First-principles data

Task: estimate the SevenNet-l3i5 (machine-learned potential) result for tetragonal In4MnPd5 (#123) (same cell size and shape as Mg4MnPd5).
Answer: isotropic shear modulus μ (Hill approximation) 24.86 GPa, E_VRH 71.12 GPa, elastic stiffness coefficient c11 174.1 GPa, elastic stiffness coefficient c12 160.8 GPa, elastic stiffness coefficient c13 171.3 GPa and elastic stiffness coefficient c33 206.0 GPa

Q: What does DFT-r2SCAN give for trigonal Rh4IrPt7 (#164)?
A: The Fermi-level DOS including spin-orbit effects is 1.55 per eV per atom and the cohesive energy including spin-orbit coupling is 5.27 eV atom⁻¹.

Q: What does r²SCAN+rVV10 give for amorphous Si52Al48 oxynitride with 16% N (remark: a learned potential made the glass; this method failed its lab check; its conductivities tend to be low)?
A: The Allen–Feldman thermal conductivity κAF at T = 100 K is 0.480 W m-1 K-1, the Allen–Feldman thermal conductivity κAF at T = 150 K is 0.727 W m-1 K-1, the Allen–Feldman thermal conductivity κAF at T = 200 K is 0.911 W m-1 K-1, the Allen–Feldman thermal conductivity κAF at T = 250 K is 1.05 W m-1 K-1, the Allen–Feldman thermal conductivity κAF at T = 400 K is 1.28 W m-1 K-1 and the Allen–Feldman thermal conductivity κAF at T = 500 K is 1.36 W m-1 K-1.

Q: What does r²SCAN+rVV10 shifted to the HSE06 gap give for C9H6S2 (P-1)?
A: The computed absorption onset energy minus bandgap is 0.01 eV, the optical absorption edge at 10 μm⁻¹ (direct transitions only) is 2.61 eV, the direct-transition absorption coefficient α(589 nm) is 0.00 per μm and the ideal solar cell efficiency for a 0.5 μm thick absorber with direct absorption only is 12.7 %.

Task: estimate the DFT-r2SCAN result for tetragonal Pd14InSb (#123).
Answer: magnitude of the Sb quadrupole coupling constant 59.2 MHz and highest zero-field quadrupole resonance frequency of the Sb nuclei 17.7 MHz

Q: What does r²SCAN+rVV10 give for rhombohedral AcHIBr (#160)?
A: The band-gap shift per unit pressure is -60.9 meV/GPa, the computed ∂Eg/∂(ln V) is 1.18 eV, the computed logarithmic volume derivative of the minimum direct bandgap is 1.49 eV and the bulk modulus under hydrostatic loading is 19.3 GPa.

Q: What does DFT-r2SCAN give for Nb6CoAl2 (P-62m)?
A: The bulk modulus B0 is 177 GPa.

Q: What does HSE06+D3 give for Cs2GaAsS (C2/m)?
A: The computed electronic band gap is 2.6 eV.

Task: estimate the DFT-r2SCAN result for the (010) facet of monoclinic BaRh2Si9 (#15) (terminated by a half-occupied layer of Si, with Ba beneath).
Answer: outward relaxation of surface Si atoms relative to the slab center -0.07 Å

Q: What does r²SCAN+rVV10 give for trigonal K2ThP2 (#164)?
A: The electron effective mass is 0.88 m₀.

Task: estimate the DFT-r2SCAN result for tetragonal CuAg4Au5 (#123).
Answer: ωp 8.26 eV, vF,rms 12.9 ×10⁵ m/s, λ × ρ0 9.54 ×10⁻¹⁶ Ω m², smallest intraband plasma frequency 7.63 eV, ħω_p (max) 8.56 eV and best-axis ρλ 8.70 ×10⁻¹⁶ Ω m²

Q: What does DFT-r2SCAN give for monoclinic Cu8Ga2Si (#12)?
A: The stiffness matrix element C44 is 78.5 GPa, the stiffness matrix element C55 is 28.4 GPa, the stiffness matrix element C66 is 79.4 GPa, the stiffness matrix element C15 is -22.0 GPa, the stiffness matrix element C25 is 8.3 GPa and the stiffness matrix element C35 is 18.4 GPa.

Q: What does DFT-r2SCAN give for monoclinic Rh6B3As (#11)?
A: The 4p orbital population per As atom (occupied states) is 3.3 and the occupied As 4p band center relative to the Fermi level is -5.05 eV.

Task: estimate the rVV10 result for a two-dimensional crystal of tetragonal V3Te2 (#139) (3-layer slab) (remark: doubtful).
Answer: cleavage energy 0.5 J/m²

Q: What does MS-PBEl give for orthorhombic Pt5NiCu6 (#71)?
A: The density of states within about 0.4 eV of the Fermi energy is 1.167 states/eV per atom.

Task: estimate the DFT-r2SCAN result for orthorhombic Y2HfS5 (#62).
Answer: 4d orbital population per Y atom (occupied states) 1.8, 5d orbital population per Hf atom (occupied states) 2.6, 3p orbital population per S atom (occupied states) 4.7 and occupied S 3p band center relative to the valence band maximum -2.56 eV